TiWMoSi$_6$ in Fmm2 by rev-vdW-DF2 → cell volume V 498.5 Å³, number of formula units Z 4
MoVN in P3m1 by LDA → cell volume V 33.21 Å³, number of formula units Z 1
NbIrZn in Cmcm by HSE → cell volume V 188.1 Å³, number of formula units Z 4
Y$_3$Ru$_2$Cu in P4/mmm by r²SCAN → cell volume V 120.1 Å³, number of formula units Z 1
SrBiNO$_2$ in I4/mcm by LDA → cell volume V (20 atoms) 295.3 Å³, volume per atom 14.76 Å³
CaHo$_3$Ni$_4$B$_{16}$ in I4mm by r²SCAN → cell volume V 477.6 Å³, number of atoms in the cell 48
half-Heusler MgCuSb in F-43m by r²SCAN → cell volume V (Z = 4) 237.0 Å³
Li$_2$CuAg$_2$Al in I4/mmm by r²SCAN → cell volume V 345.6 Å³, number of atoms in the cell 24
HfMo$_3$N$_4$ in C2/m by GGA-PBE → cell volume V (Z = 2) 168.8 Å³
Ti$_3$AuZn$_2$ in P4mm by HSE → cell volume V (Z = 1) 95.76 Å³, volume per atom 15.96 Å³
Sc$_3$BiO in Pm$\bar{3}$m by LDA → cell volume V (5 atoms) 84.46 Å³
FeRhAl$_2$ in P4/mmm by r²SCAN → cell volume V 51.76 Å³, number of atoms in the cell 4
calcite-type CoCO$_3$ by MACE-MPA-0 (machine-learned potential) → cell volume V (hexagonal axes, 30 atoms) 294.3 Å³
ScHf$_4$N$_4$ in I4/m by r²SCAN → cell volume V (Z = 2) 232.2 Å³
Ti$_3$Mn$_2$Sn$_3$ in Cmcm by r²SCAN → cell volume V (Z = 4) 585.3 Å³, volume per atom 18.29 Å³
RhPt$_3$ in P4/mmm by r²SCAN → cell volume V (4 atoms) 59.62 Å³, volume per atom 14.90 Å³
HfTiSi$_2$ in P2$_1$/m by PET-OMat-S (machine-learned potential) → cell volume V 129.0 Å³, number of formula units Z 2, volume per atom 16.12 Å³
ZrSn$_2$S$_4$Se$_2$ in C2/m by rVV10 → cell volume V (Z = 2) 446.0 Å³, volume per atom 24.78 Å³
In$_3$PAsSb in P3m1 by GGA-PBEsol → cell volume V (6 atoms) 175.7 Å³, volume per atom 29.28 Å³
In4PAs2Sb in Pmm2 by GFN1-xTB (tight binding) → cell volume V 232.2 Å³, number of formula units Z 1
LiN in Immm by MS2 → cell volume V (Z = 8) 142.7 Å³
VW in Cmmm by r²SCAN → cell volume V (Z = 2) 58.36 Å³, volume per atom 14.59 Å³
Ca$_2$Cu$_3$TaO$_6$ in C2/m by r²SCAN → cell volume V (Z = 2) 340.8 Å³
FeOBr in Pmmn by r²SCAN+U+rVV10 → cell volume V 108.2 Å³, number of atoms in the cell 6, volume per atom 18.03 Å³